1. Mg3NiPd2Ga3 (P-62m): r²SCAN (remark: metallic, and in good metals electrons carry most of the heat) bulk over shear modulus 2.54, longitudinal sound speed 4.78 km/s, transverse sound speed 2.43 km/s, mean sound speed 2.72 km/s, Debye temperature 324 K, minimum lattice thermal conductivity 0.86 W/(m K)
2. Zr3IrPd (Cmcm): r²SCAN elastic constant (C11) 221 GPa, elastic constant (C12) 122 GPa, elastic constant (C13) 134 GPa, elastic constant (C22) 165 GPa, elastic constant (C23) 125 GPa, elastic constant (C33) 220 GPa